Simulation summary

Crystal & Space group & Functional & Spin magnetization μ₀M [T] \\
\hline
Ni₅Pt₆ intermetallic & P2/m & r2SCAN+SOC & 0.52 \\
C18H12F4MnN2O6 & P-1 & r2SCAN+SOC & 0.14 \\
SrVRh₂ intermetallic & P4/mmm & r2SCAN+SOC & 0.12 \\
Mn₂Ni₄GaAl intermetallic & P4/mmm & r2SCAN+SOC & 1.17 \\
YMnCoSi₂ (yttrium manganese cobalt silicide) & I4̄m2 & r2SCAN+SOC & 0.53 \\
MnCuAuGa intermetallic & F4̄3m & r2SCAN+SOC & 0.80 \\
MnPt₆Ga intermetallic & P4/mmm & r2SCAN+SOC & 0.47 \\
Fr2CuMnCl6 & I4/mmm & r2SCAN+SOC & 0.18 \\